Simulation summary

We ran r²SCAN on lomonosovite (Na5O13PSi2Ti2) and found that its Ti 3d PDOS per atom integrated over occupied states is 1.9, its occupied Ti 3d band center relative to the valence band maximum is -3.56 eV, its Si 3p PDOS per atom integrated over occupied states is 0.9, its occupied Si 3p band center relative to the valence band maximum is -4.62 eV, its P 3p PDOS per atom integrated over occupied states is 1.1 and its occupied P 3p band center relative to the valence band maximum is -4.49 eV.
When HI3O8 in No. 14 is calculated with r2SCAN+rVV10, the H 1s PDOS per atom integrated over occupied states is 0.3, the occupied H 1s band center relative to the valence band maximum is -6.63 eV, the I 5p PDOS per atom integrated over occupied states is 2.2, the occupied I 5p band center relative to the valence band maximum is -5.27 eV, the O 2p PDOS per atom integrated over occupied states is 4.9 and the occupied O 2p band center relative to the valence band maximum is -2.47 eV.
We ran r2SCAN+rVV10 on GeInS3 in No. 162 and found that its S 3p PDOS per atom integrated over occupied states is 4.5 and its occupied S 3p band center relative to the valence band maximum is -2.51 eV.
We ran r²SCAN on Bi4NiPd2 in No. 12 and found that its Bi 6p PDOS per atom integrated over occupied states is 3.2 and its band center ε_6p − EF of occupied Bi states is -3.12 eV.
We ran r²SCAN on PtAu3 in C2/m and found that its Pt 5d PDOS per atom integrated over occupied states is 9.2, its band center ε_5d − EF of occupied Pt states is -2.46 eV, its Au 5d PDOS per atom integrated over occupied states is 9.7 and its band center ε_5d − EF of occupied Au states is -4.24 eV.
We ran r²SCAN on CoGeLa in No. 62 and found that its Ge 4s PDOS per atom integrated over occupied states is 1.4, its band center ε_4s − EF of occupied Ge states is -8.64 eV, its Ge 4p PDOS per atom integrated over occupied states is 3.0 and its band center ε_4p − EF of occupied Ge states is -2.65 eV.
When La5Ag2Au in I4/mcm is calculated with r²SCAN, the Au 5d PDOS per atom integrated over occupied states is 9.5 and the band center ε_5d − EF of occupied Au states is -4.82 eV.
We ran r2SCAN+U+rVV10 on Cu2CoBr6 in Ibam and found that its Cu 3d PDOS per atom integrated over occupied states is 9.5, its occupied Cu 3d band center relative to the valence band maximum is -3.39 eV, its Co 3d PDOS per atom integrated over occupied states is 7.3, its occupied Co 3d band center relative to the valence band maximum is -3.55 eV, its Br 4p PDOS per atom integrated over occupied states is 5.5 and its occupied Br 4p band center relative to the valence band maximum is -1.95 eV.
We ran r²SCAN on Pt9Sb2Zn in No. 123 and found that its Sb 5p PDOS per atom integrated over occupied states is 3.0 and its band center ε_5p − EF of occupied Sb states is -6.17 eV.
We ran r²SCAN on AlCu2GaSr in No. 44 and found that its Cu 3d PDOS per atom integrated over occupied states is 9.8, its band center ε_3d − EF of occupied Cu states is -3.07 eV, its Ga 4s PDOS per atom integrated over occupied states is 1.3, its band center ε_4s − EF of occupied Ga states is -6.45 eV, its Ga 4p PDOS per atom integrated over occupied states is 2.8 and its band center ε_4p − EF of occupied Ga states is -2.51 eV.
When Pd2Zn in No. 164 is calculated with r²SCAN, the Pd 4d PDOS per atom integrated over occupied states is 9.5, the band center ε_4d − EF of occupied Pd states is -2.72 eV, the Zn 3d PDOS per atom integrated over occupied states is 10 and the band center ε_3d − EF of occupied Zn states is -7.13 eV.
We ran r2SCAN+rVV10 on C12H14N2O in No. 4 and found that its N 2p PDOS per atom integrated over occupied states is 3.4 and its occupied N 2p band center relative to the valence band maximum is -4.53 eV.